Computed values

[r2SCAN+U] BiMn2O2(PO4) (Pnma), at 300 K: median speed (heat carriers along the worst direction) = 1.8 km/s
[HSE06 hybrid DFT] Bi1 Sb3 Te6 (0001) (R3m), terminated by Te over Sb, Te, Sb, Te, Te and Sb, from the bulk band edges: surface electron affinity = 4.29 eV
[PET-MAD-S 1.6+D3(BJ) (machine-learned potential)] Bi2 F2 S1 Te1 (P3m1): volume = 24.2 Å³ per atom
[r2SCAN meta-GGA] intermetallic Zr6CuZn (Pm-3): states at the Fermi level per eV per atom of its element (Zr 4d) = 1.22, states at the Fermi level per eV per atom of its element (Cu 3d) = 0.13, states at the Fermi level per eV per atom of its element (Zn 3d) = 0.022
[r2SCAN+SOC] Ag3Hg2In3Te8 (silver mercury indium telluride) (P-4) (remark: The undoped crystal's own electrons and holes change the coefficient by 10 μV/K or more up to 10¹⁸ per cm³ at 300 K, up to 10¹⁹ at 600 K and up to 10¹⁹ at 900 K, and the second set's often at heavier doping and lower temperature too. Those values, of which some even have their sign reversed, hang on the gap, and on giving electrons and holes the same relaxation time. r2SCAN usually makes a gap too narrow. HSE06 gives these bands a gap of 0.48 eV): undoped conductivity over relaxation time (300 K) = 0.099 ×10¹⁸ per Ω m s, undoped conductivity over relaxation time (600 K) = 0.57 ×10¹⁸ per Ω m s, undoped conductivity over relaxation time (900 K) = 1.3 ×10¹⁸ per Ω m s
[HSE06 hybrid DFT] Cd1 Mg3 S1 Se1 Te2 (Cm), P = 2 GPa: computed band gap = 2.46 eV
[r2SCAN meta-GGA] KRh2As2 (potassium rhodium arsenide) (I4/mmm) (remark: without LO-TO splitting): highest zone-center phonon frequency = 268 cm⁻¹
[r2SCAN+rVV10] SiC2N4(111) (Pn-3m) on top of MgB9N(0001) (R-3m): shortest distance across = 1.64 Å
[PBE0] CaSiF6 (calcium hexafluorosilicate) (R-3), uniaxial [0001] strain of +1%: computed band gap = 10.53 eV
[r2SCAN meta-GGA] aluminum-yttrium-nickel amorphous alloy (88 at.% Al, 6.4 at.% Y and 5.6 at.% Ni) (remark: a learned potential made the glass; this method failed its lab check): total thermal conductivity (600 K) = 25.4 W/(m K)
[r2SCAN+rVV10] Br4 Cs1 Nb1 O1 (C2): field gradient Vzz (Cs) = 7.16 ×10²¹ V/m², field gradient's asymmetry (Cs) = 0.76, quadrupole coupling size (Cs) = 0.594 MHz, highest NQR line (Cs) = 0.119 MHz, field gradient Vzz (Nb) = -11.8 ×10²¹ V/m², field gradient's asymmetry (Nb) = 0.34
[r2SCAN+rVV10] In4Sb3As (P-43m): elastic constant (C11) = 69.2 GPa, elastic constant (C12) = 38.4 GPa, elastic constant (C44) = 30.8 GPa
[r2SCAN meta-GGA] intermetallic SrMgZn3 (P4_2/mmc): interband ε2 (3 eV) = 5.6, interband ε2 (5 eV) = 3.4
[r2SCAN+rVV10] Ba2 F2 Se1 (I4/mmm), at a temperature of 300 K: median free path (heat carriers) = 15 nm, median speed (heat carriers) = 1.9 km/s, median lifetime (heat carriers) = 8.3 ps
[DFT (PBEsol)] intermetallic ScPd6Ga2 (C2/m): elastic Debye temperature = 239.3 K
[r2SCAN meta-GGA] Gd2Re3B6 (gadolinium rhenium boride) (C2/c): volume = 12.1 Å³ per atom